Compound, Symmetry, Case, Functional, Result
aluminum vanadium oxide (AlVO4), P-1, "Va(Al), 2i site at (0.46, 0.38, 0.71)", HSE06, (0/-1) acceptor level above the valence band 1.85 eV; (0/-1) acceptor level below the conduction band 2.87 eV; (-1/-3) transition level above the valence band 2.12 eV; (-1/-3) transition level below the conduction band 2.59 eV
LiBO2, I-42d, C(O), DD-RSH-CAM, (+4/+2) transition level above the valence band 3.08 eV; (+4/+2) transition level below the conduction band 8.61 eV; (+2/+1) double donor level above the valence band 3.94 eV; (+2/+1) double donor level below the conduction band 7.75 eV; (-1/-2) double acceptor level above the valence band 7.96 eV; (-1/-2) double acceptor level below the conduction band 3.73 eV